At the r2SCAN, quasi-harmonic to first order, at constant pressure, with the electrons' part, if any level, VSe (space group P63/mmc) shows a C_p(300 K) from r2SCAN of 47.4 J/(mol K).